Calculations on TaPuN$_{3}$ in Pnma, No. 62 with HSE yield a calculated band gap of 1.44 eV.